Simulation summary

| formula | symmetry | functional | remark | total spin moment [μB per formula unit] |
|---|---|---|---|---|
| Zr2SbO2 | I4/mmm | r2SCAN | - | 0.00 |
| TlSmO2 | R-3m | r2SCAN+rVV10 | 4f moments left out | 0.00 |
| MnPt2B | C2/m | PBE | - | 0.00 |
| CoZn5O6 | P3m1 | LDA | another spin order may be lower | 3.04 |
| Cs2PbI2Cl2 | I4/mmm | r2SCAN+rVV10 | - | 0.00 |
| Sc2CuSe | Cmcm | r2SCAN+rVV10 | - | 0.00 |
| HfNb5C6 | C2/m | PBEsol | - | 0.00 |
| Cr2SeSBr2 | Pmm2 | r2SCAN+rVV10 | - | 6.0 |